Computed values

V7SrO12 (R-3) was studied in r²SCAN (remark: another spin order may be lower), where its net magnetic moment equals 13.0 μB/formula unit.